DFT results

Q: What does derived from first-order quasi-harmonic phonons in HSE06 (with r2SCAN's k-mesh correction) give for defect chalcopyrite HgGa2Te4 in I-4?
A: The relaxation strength for thermoelastic damping at 300 K from HSE06 is 6.69 parts per thousand.